Ba4Pt11In [No. 160] by DFT (r2SCAN) -> net magnetic moment μ 0.00 μB/atom
FeNiRh4Ga2 [No. 123] by DFT (r2SCAN) -> net magnetic moment μ 0.79 μB/atom
HgSe6S2 [No. 5] by r2SCAN+rVV10 -> net magnetic moment μ 0.00 μB/atom
TiVO4 [No. 2] by r2SCAN+U -> net magnetic moment μ 0.17 μB/atom